Computed values

r2SCAN+U gives Ni2Fe3F12 in C2/m (remark: the magnetic order is undecided) a magnetic moment of 0.59 μB per atom.

DFT-r2SCAN gives Cs2PtAu2 in I4/mmm a magnetic moment of 0.00 μB per atom.

DFT-r2SCAN predicts that Ba₂Pd₃Ge₅ in Ibam has a magnetic moment of 0.00 μB per atom.

r2SCAN+rVV10 predicts that KHSO5·H2O in C2/c has a magnetic moment of 0.00 μB per atom.

r2SCAN+D4 gives CNBr₃ in Pnma a magnetic moment of 0.00 μB per atom.

DFT-r2SCAN predicts that TiFeP in P-62m has a magnetic moment of 0.00 μB per atom.

DFT-r2SCAN predicts that full-Heusler Ru₂VSi (remark: the magnetic order is undecided) has a magnetic moment of 0.00 μB per atom.

DFT-r2SCAN predicts that Ru4Ir3B3 in P63mc has a magnetic moment of 0.00 μB per atom.

DFT-r2SCAN predicts that LiCo(SO₄)F (lithium cobalt fluorosulfate) in P-1 (remark: the magnetic order is undecided) has a magnetic moment of 0.38 μB per atom.

r2SCAN+rVV10 gives ThZnSi in P6₃/mmc a magnetic moment of 0.00 μB per atom.

DFT-r2SCAN gives L12 NbZn₃ in Pm-3m a magnetic moment of 0.00 μB per atom.

r2SCAN+rVV10 gives GaB2F7 in P1 a magnetic moment of 0.00 μB per atom.

r2SCAN+D4 predicts that S₂O₃F₄ in R3 has a magnetic moment of 0.00 μB per atom.

r2SCAN+rVV10 predicts that Bi₄Se₃S₃ in P2₁/m has a magnetic moment of 0.00 μB per atom.

DFT-r2SCAN gives Hg₆Nb₆O₁₉Se₂ in I4₁/amd a magnetic moment of 0.00 μB per atom.

DFT-r2SCAN gives Sc₄Be₃Ge₄ in R3m a magnetic moment of 0.00 μB per atom.